Q: What does DFT-HSE06 give for CuReF6 in P-1?
A: The computed least direct gap is 2.21 eV.